Computed values

Cs2Pd3Se4 (space group No. 69) by r²SCAN → position of the strongest Raman peak above 50 cm⁻¹ 214 cm^-1, Raman scattering efficiency of the strongest peak above 50 cm⁻¹ 1174.0 10⁻⁹ per cm and steradian, Raman efficiency summed over all non-longitudinal modes above 50 cm⁻¹ 3370.3 10⁻⁹ per cm and steradian, fraction of the total integrated Raman intensity in the strongest peak 35 %, maximum phonon frequency ω_max at the Gamma point (no NAC) 244 cm^-1